Calculated properties

CdNiPd2 (Pmm2, no. 25)
functional: SevenNet-0 (machine-learned potential)
unit-cell volume: 61.19 Å³
number of atoms in the cell: 4

zinc-blende ZnS
functional: PBEsol
volume of the conventional unit cell: 153.8 Å³
number of atoms in the cell: 8

Ag2S (Cmcm, no. 63)
functional: HSE06
remark: doubtful: it relaxed to a cell whose proportions differ from the given one's by over 8%
unit cell volume: 269.1 Å³
number of atoms in the cell: 12

BiTlSe2 (R-3m, no. 166)
functional: r2SCAN+rVV10
unit cell volume (hexagonal axes, 12 atoms): 353.8 Å³

ordered Cd0.5Hg0.5S (P-4m2, no. 115)
functional: PBEsol
volume of the unit cell (4 atoms): 100.6 Å³

GaInCuAgSe4 (I-4, no. 82)
functional: HSE06
volume of the unit cell (Z = 2): 399.8 Å³

Nb2SrBa3O9 (P-3m1, no. 164)
functional: LDA
unit cell volume (15 atoms): 224.5 Å³
volume per atom: 14.96 Å³

RbKCl4 (P-1)
functional: PET-MAD-S 1.6 (machine-learned potential)
unit cell volume: 409.7 Å³
number of formula units Z: 2

WMo3Sb6 (Cm, no. 8)
functional: r2SCAN
cell volume V: 425.6 Å³
number of formula units Z: 2

Zr5InN4 (C2/m, no. 12)
functional: BEEF-vdW
cell volume V (20 atoms): 299.4 Å³

BeRbP (P-6m2, no. 187)
functional: PBEsol
volume of the conventional unit cell (3 atoms): 65.49 Å³

ScAuCs2I6 (Fm-3m, no. 225)
functional: r2SCAN+rVV10
unit-cell volume: 1604 Å³
number of formula units Z: 4
volume per atom: 40.11 Å³

Zn4CdS4Te (R3m, no. 160)
functional: PBEsol
unit-cell volume (hexagonal axes): 657.6 Å³
number of atoms in the cell: 30

BaZnOS (P63mc)
functional: r2SCAN
cell volume V: 171.8 Å³
number of formula units Z: 2

HfO2 (P4_2/nmc, no. 137)
functional: SevenNet-l3i5 (machine-learned potential)
volume of the unit cell: 67.51 Å³
number of atoms in the cell: 6

D022 Al3Ti
functional: PBE
unit-cell volume: 127.4 Å³
number of formula units Z: 2